{"compound": "zinc-doped GaSb containing 12 mol% AlSb, with a dopant concentration of 10^19.8 cm⁻³, grown at 700 °C and anion share 1", "method": "HSE (33% exact exchange) defect energies in mass action", "remark": "in holes, at the solubility limit", "log10 of the doping limit per cm³": 20.44}
{"compound": "hexagonal MoC(10-10)", "space_group": "P63/mmc", "system": "film thickness 10.0 Å", "method": "PW91", "density of states within about 0.2 eV of the Fermi level [states/eV per atom]": 0.406}
{"compound": "AlSiP", "space_group": "Imm2", "method": "HSE06, of the electrons alone, at long wavelengths", "birefringence": 0.092, "refractive index": 3.000}
{"compound": "monoclinic Li4SmTl3", "space_group": "Cc", "method": "DFT (r2SCAN)", "density [g/cm³]": 7.72, "states at Fermi level [per eV per atom]": 0.207}
{"compound": "L10 PdNi(110)", "space_group": "P4/mmm", "system": "film thickness 11.3 Å", "method": "DFT (PBE)", "remark": "doubtful: it includes the strain energy of another functional's geometry", "surface energy [J/m²]": 1.68}
{"compound": "triclinic Ca3La2Fe3O12", "space_group": "P-1", "method": "DFT (r2SCAN)", "density [g/cm³]": 5.17, "energy above competing phases [meV/atom]": -1, "cohesive energy [eV/atom]": 5.74}
{"compound": "delafossite CuAlO2", "space_group": "R-3m", "system": "at 12 GPa", "method": "DFT (PBEsol)", "calculated smallest direct gap [eV]": 2.510}
{"compound": "PdCuSnSb", "space_group": "P3m1", "method": "DFT (r2SCAN)", "calculated band gap [eV]": 0.00}
{"compound": "rhombohedral Y2Co3Al", "space_group": "R-3m", "method": "DFT (r2SCAN)", "density [g/cm³]": 6.30, "energy above competing phases [meV/atom]": 39, "cohesive energy [eV/atom]": 4.55, "states at Fermi level [per eV per atom]": 0.70}
{"compound": "monoclinic KLiMoO4", "space_group": "Cc", "method": "DFT (r2SCAN)", "density [g/cm³]": 2.89, "energy above competing phases [meV/atom]": -5, "cohesive energy [eV/atom]": 5.08}
{"compound": "Hf2AuC", "space_group": "P63/mmc", "method": "DFT (PBEsol)", "formation energy [eV per atom]": -0.73}
{"compound": "monoclinic TaNbO5", "space_group": "P21/m", "system": "sheared by +3.38% between the [010] and [100] axes", "method": "DFT (PBE)", "hole mass (harmonic mean over directions) [m_e]": 2.447, "energy relative to the unstrained cell [meV/atom]": 2.790, "shear stress [GPa]": 1.858}